{"compound": "Mo2Te3", "space_group": "P-1, no. 2", "method": "r2SCAN+rVV10", "cell volume [Å³]": 1974, "number of formula units Z": 15}
{"compound": "HfCu4Si2", "space_group": "P42/mnm", "method": "r2SCAN meta-GGA", "cell volume [Å³]": 185.6, "number of formula units Z": 2}
{"compound": "Zr3Ir2In3", "space_group": "P-62m, no. 189", "method": "r2SCAN meta-GGA", "cell volume [Å³]": 161.2, "number of atoms in the cell": 8}
{"compound": "LaY4In5", "space_group": "P4/mmm, no. 123", "method": "r2SCAN meta-GGA", "cell volume [Å³]": 273.2, "number of atoms in the cell": 10}
{"compound": "HgBe2S2Se", "space_group": "R3m", "method": "HISS+SOC", "cell volume (hexagonal axes) [Å³]": 330.1, "number of atoms in the cell": 18, "volume per atom [Å³]": 18.34}
{"compound": "Sc3Co6AlIn2", "space_group": "C2/m, no. 12", "method": "HISS+SOC", "cell volume (24 atoms) [Å³]": 331.7}
{"compound": "Sc3MgN", "space_group": "Pm-3m, no. 221", "method": "r2SCAN meta-GGA", "cell volume [Å³]": 91.90, "number of formula units Z": 1}
{"compound": "RuSb4", "space_group": "P-1, no. 2", "method": "PET-OMAD-S (machine-learned potential)", "cell volume (Z = 3) [Å³]": 376.7}
{"compound": "CuAu-ordered InGaSb2", "space_group": "P-4m2, no. 115", "method": "DFT (PBE)", "cell volume [Å³]": 131.8, "number of atoms in the cell": 4}
{"compound": "Ge5SSe2Te2", "space_group": "R3m, no. 160", "method": "DFT-LDA", "cell volume (hexagonal axes) [Å³]": 679.5, "number of formula units Z": 3, "volume per atom [Å³]": 22.65}
{"compound": "Mo5P3", "space_group": "Amm2, no. 38", "method": "r2SCAN+rVV10", "cell volume (Z = 2) [Å³]": 235.5}
{"compound": "GaScIn2N4", "space_group": "C2/m", "method": "r2SCAN meta-GGA", "cell volume [Å³]": 184.7, "number of formula units Z": 2}
{"compound": "BaCoAsO6", "space_group": "P312, no. 149", "method": "MACE-MPA-0+D3(BJ) (machine-learned potential)", "cell volume (Z = 1) [Å³]": 121.7, "volume per atom [Å³]": 13.52}
{"compound": "Janus SnSSe", "space_group": "P3m1, no. 156", "method": "PBE+D3(BJ)", "cell volume (Z = 1) [Å³]": 71.76}
{"compound": "Zr2AgIn", "space_group": "I4/mmm", "method": "r2SCAN meta-GGA", "cell volume [Å³]": 168.2, "number of formula units Z": 2}
{"compound": "KNbWO6", "space_group": "Ima2, no. 46", "method": "r2SCAN meta-GGA", "cell volume (Z = 4) [Å³]": 568.1, "volume per atom [Å³]": 15.78}
{"compound": "ScFeGa5", "space_group": "P4/mmm, no. 123", "method": "r2SCAN meta-GGA", "cell volume [Å³]": 113.4, "number of formula units Z": 1}
{"compound": "WSi2O6", "space_group": "C2/c, no. 15", "method": "r2SCAN+U", "cell volume (Z = 4) [Å³]": 431.6, "volume per atom [Å³]": 11.99}
{"compound": "Ga3AlO6", "space_group": "R3", "method": "GFN1-xTB (tight binding)", "cell volume (hexagonal axes) [Å³]": 309.9, "number of formula units Z": 3, "volume per atom [Å³]": 10.33}
{"compound": "Ca2RhLiN", "space_group": "P4/mmm, no. 123", "method": "r2SCAN+D3(BJ)-ATM", "cell volume [Å³]": 95.64, "number of atoms in the cell": 5}
{"compound": "Al3InP2Sb2", "space_group": "Cm, no. 8", "method": "HSE06 hybrid DFT", "cell volume [Å³]": 412.3, "number of formula units Z": 2}
{"compound": "Li6AlP3", "space_group": "I-4m2, no. 119", "method": "LAK", "cell volume [Å³]": 296.4, "number of formula units Z": 2}
{"compound": "In", "space_group": "P63/mmc, no. 194", "method": "DFT-LDA", "cell volume (4 atoms) [Å³]": 98.60, "volume per atom [Å³]": 24.65}
{"compound": "Mg2PCl", "space_group": "R3m", "method": "vdW-DF-cx", "cell volume (hexagonal axes) [Å³]": 309.6, "number of formula units Z": 3}